At the PBEsol level, monoclinic Cu₂GeS₃ (+0.75% equibiaxial strain in (001)) (remark: without LO-TO splitting) shows an ω_max(Γ) of 382 1/cm.

According to PBEsol, LaNi2PC [Cmcm] (remark: without LO-TO splitting) has an ω_max(Γ) of 678 1/cm.

According to r2SCAN, CsGaSe2 [C2/c] (remark: without LO-TO splitting) has an ω_max(Γ) of 288 1/cm.

At the SevenNet-0 (machine-learned potential) level, CdPb3Sn2S6 [Pm] (at 3 GPa) (remark: without LO-TO splitting) shows an ω_max(Γ) of 241 1/cm.